Li₄Ca₃Ge₂N₆ in C2/m was studied in r²SCAN, where its unit-cell volume (Z = 2) equals 351.6 Å³.

Within HSE, copper magnesium oxide (CuMgO₂) in Cmme is found to have a unit cell volume (16 atoms) of 151.5 Å³.